First-principles data

## TiCoNi₂ in #38
r2SCAN meta-GGA results
bulk modulus: 203 GPa

## BaIn3Ga in I4mm
r2SCAN meta-GGA results
shear modulus: 23.8 GPa
Young's modulus: 60.3 GPa
Poisson ratio: 0.27
density: 6.52 g/cm³
hydrostatic bulk modulus: 42.9 GPa
universal anisotropy index: 0.18

## Mg2InVN4 in Pmn21, holes
HSE06 with spin–orbit coupling results
highest power factor over relaxation time (300 K): 14 ×10¹⁰ W/(m K² s)
highest power factor over relaxation time (600 K): 30 ×10¹⁰ W/(m K² s)
highest power factor over relaxation time (900 K): 40 ×10¹⁰ W/(m K² s)

## MnAu₄ in #12
r²SCAN with spin–orbit coupling results
magnetic anisotropy constant: 0.090 MJ/m³
spin magnetisation: 0.59 T
experiment: MnAu4 (I4/m): magnetic anisotropy constant = 0.3 MJ/m³ (uniaxial constant Ku, extrapolated to 0 K, torque magnetometry); MnAu4 (Ni4Mo type, I4/m): saturation moment per atom = 0.83 μB (extrapolated to 0 K)

## Pnnm NiSb2(101) on I4/mmm MoSi2(001)
r²SCAN+rVV10 results
work of separation: 1.89 J/m²
shortest distance across: 2.34 Å
contact potential: 0.125 eV

## cadmium telluride (CdTe) in #156
r2SCAN meta-GGA results
lowest optical phonon at the zone centre (negative if imaginary): 12.21 cm⁻¹

## ScGaAl₄N₆ in #156
r²SCAN-L results
theoretical widest gap near the Fermi level: 2.871 eV
theoretical gap between filled and empty levels: 2.871 eV

## Ta₂PtS₆ in #12
r²SCAN+rVV10 results
field gradient Vzz (Ta): -14.3 ×10²¹ V/m²
field gradient's asymmetry (Ta): 0.60
quadrupole coupling size (Ta): 1098 MHz
highest NQR line (Ta): 226 MHz

## terbium vanadate (TbVO₄) in #141
r2SCAN meta-GGA results
remark: 4f moments left out
net moment: 0.0 μB/atom

## ZnPo in Fm-3m
r²SCAN+SOC results
density of states within about 0.2 eV of the Fermi level: 0.482 states/eV per atom
mean Fermi velocity: 7.125 10⁵ m/s
energy relative to the zinc blende structure: 204.8 meV/atom

## YNi₃Al₂ in #191
r2SCAN meta-GGA results
reflectance (450 nm): 46 %
reflectance (550 nm): 61 %
reflectance (633 nm): 67 %
reflectance (650 nm): 67 %

## FeIr₂Ni₈ (110) in #12, 10.3 Å film
HSE06 hybrid DFT results
remark: doubtful
work function: 4.4 eV

## ordered CoSn₀.₅Ge₀.₅ in #14
r2SCAN meta-GGA results
mean interband ε2 from 800 to 2500 nm: 27

## Mg₂ZnMoN₄ in #121
r2SCAN meta-GGA results
energy of formation: -0.8 eV/atom

## TiFeAs2 in P-3m1
r2SCAN meta-GGA results
largest atomic moment: 2.65 μB
magnetisation: 0.00 T
size of the spin polarisation at Fermi level: 0.00 %
lead of parallel spins over the best other order: -93 meV per magnetic atom

## V₇S₈ in #2, at 300 K
r2SCAN meta-GGA results
frequency below which heat is carried in 100 nm grains (50%): 89 cm-1
frequency below which heat is carried in 100 nm grains (90%): 171 cm-1